DFT results

We ran DFT (r2SCAN) on PdRuO4 in #14 and found that its mean Pd Bader volume is 11.1 Å^3, its mean Ru Bader volume is 10.4 Å^3 and its mean O Bader volume is 10.5 Å^3.
We ran DFT (r2SCAN) on Fe3Co5 in #5 and found that its mean Fe Bader volume is 10.9 Å^3 and its mean Co Bader volume is 11.5 Å^3.
When CsAgMnCl4 in P21/m is calculated with r2SCAN+U+rVV10, the mean Cs Bader volume is 37.6 Å^3, the mean Ag Bader volume is 20.6 Å^3, the mean Mn Bader volume is 13.2 Å^3 and the mean Cl Bader volume is 31.2 Å^3.
When Na3Np3ZrS8 in #166 is calculated with DFT (r2SCAN), the mean Na Bader volume is 9.5 Å^3, the mean Np Bader volume is 21.1 Å^3, the mean Zr Bader volume is 12.8 Å^3 and the mean S Bader volume is 33.0 Å^3.
When ScCo2RhC in P4/mmm is calculated with DFT (r2SCAN), the mean Sc Bader volume is 9.9 Å^3, the mean Co Bader volume is 12.4 Å^3, the mean Rh Bader volume is 17.2 Å^3 and the mean C Bader volume is 8.3 Å^3.
When C15H15N3O3S in #2 is calculated with r2SCAN+rVV10, the mean C Bader volume is 10.4 Å^3, the mean H Bader volume is 5.6 Å^3, the mean O Bader volume is 16.8 Å^3, the mean N Bader volume is 15.9 Å^3 and the mean S Bader volume is 7.2 Å^3.
We ran DFT (r2SCAN) on CaGeN2 in #122 and found that its mean Ca Bader volume is 12.4 Å^3, its mean Ge Bader volume is 9.1 Å^3 and its mean N Bader volume is 15.6 Å^3.
We ran r2SCAN+rVV10 on La3AsS5Br2 in #9 and found that its mean La Bader volume is 20.8 Å^3, its mean As Bader volume is 18.5 Å^3, its mean S Bader volume is 26.9 Å^3 and its mean Br Bader volume is 33.4 Å^3.
We ran DFT (r2SCAN) on NbNiGe2 in #129 and found that its mean Nb Bader volume is 14.4 Å^3, its mean Ni Bader volume is 11.8 Å^3 and its mean Ge Bader volume is 16.6 Å^3.
When Ag2InBS4 in #82 is calculated with DFT (r2SCAN), the mean Ag Bader volume is 21.4 Å^3, the mean In Bader volume is 18.4 Å^3, the mean B Bader volume is 3.9 Å^3 and the mean S Bader volume is 24.2 Å^3.
When Heusler LiRhGa2 is calculated with DFT (r2SCAN), the mean Li Bader volume is 3.1 Å^3, the mean Rh Bader volume is 20.6 Å^3 and the mean Ga Bader volume is 15.3 Å^3.
When YScSn2 in #26 is calculated with DFT (r2SCAN), the mean Y Bader volume is 17.6 Å^3, the mean Sc Bader volume is 14.3 Å^3 and the mean Sn Bader volume is 35.5 Å^3.
We ran r2SCAN+rVV10 on C13H11ClF3NO2 in P-1 and found that its mean C Bader volume is 9.1 Å^3, its mean H Bader volume is 6.1 Å^3, its mean O Bader volume is 16.4 Å^3, its mean N Bader volume is 11.3 Å^3, its mean Cl Bader volume is 27.6 Å^3 and its mean F Bader volume is 14.8 Å^3.
We ran DFT (r2SCAN) on Mg2InGa4 in #1 and found that its mean Mg Bader volume is 7.7 Å^3, its mean In Bader volume is 28.4 Å^3 and its mean Ga Bader volume is 24.3 Å^3.
When CsUSeS in #160 is calculated with r2SCAN+rVV10, the mean Cs Bader volume is 36.8 Å^3, the mean U Bader volume is 22.3 Å^3, the mean Se Bader volume is 36.1 Å^3 and the mean S Bader volume is 31.8 Å^3.
We ran DFT (r2SCAN) on Zr4Pt2N in #227 and found that its mean Zr Bader volume is 13.9 Å^3, its mean Pt Bader volume is 27.1 Å^3 and its mean N Bader volume is 12.7 Å^3.